{"compound": "orthorhombic Fe5Pd intermetallic", "space_group": "Cmme", "method": "r2SCAN meta-GGA", "unit cell volume [Å³]": 299.5, "number of formula units Z": 4}
{"compound": "trigonal CuBr2 (copper bromide)", "space_group": "P-3m1", "method": "r2SCAN+rVV10", "conventional cell volume [Å³]": 69.80, "number of formula units Z": 1, "volume per atom [Å³]": 23.27}
{"compound": "hexagonal LuNbN2 (lutetium niobium nitride)", "space_group": "P6_3/mmc", "method": "PET-MAD-S 1.6 (machine-learned potential)", "unit-cell volume [Å³]": 93.39, "number of atoms in the cell": 8}
{"compound": "Cu2ZrBi2", "space_group": "P-3m1", "method": "DFT-LDA", "unit cell volume (5 atoms) [Å³]": 111.7}
{"compound": "monoclinic MgHg3RhNi intermetallic", "space_group": "C2/m", "method": "r2SCAN meta-GGA", "unit cell volume [Å³]": 239.6, "number of atoms in the cell": 12, "volume per atom [Å³]": 19.97}
{"compound": "Zn6S4SeTe", "space_group": "P3m1", "method": "MS-PBEl", "unit cell volume [Å³]": 262.6, "number of atoms in the cell": 12}
{"compound": "hexagonal Na2AuSn3 intermetallic", "space_group": "P6_3/mmc", "method": "r2SCAN meta-GGA", "unit-cell volume [Å³]": 613.7, "number of formula units Z": 4}
{"compound": "monoclinic Al2Ga3As4Sb", "space_group": "C2", "method": "GFN1-xTB (tight binding)", "conventional cell volume [Å³]": 478.7, "number of atoms in the cell": 20}